DFT results

## CaBi2ScO6 (R3)
DFT-r2SCAN results
bulk modulus K: 113 GPa